Calculated properties

SrHfSnS5 (Pbam) | PET-MAD, harmonic, at constant volume, on a structure that the potential relaxed and DFT didn't | MLIP harmonic C_V(298 K) 183.2 J/(mol K)